Computed values

Crystal & Space group & Case & measured & Method & Calculated energy gap [eV] \\
\hline
zinc-blende AlAs & F-43m & at 2 GPa & AlAs (F-43m) at ambient pressure: band gap 2.16 eV (298 K) & HSE06 & 2.1 \\
AlB2-type TaB2 & P6/mmm & -3% biaxial strain in the (11-20) plane, other dimensions held & unstrained TaB2 (P6/mmm): band gap 0 eV (metallic, no gap) & PBEsol & 0.0 \\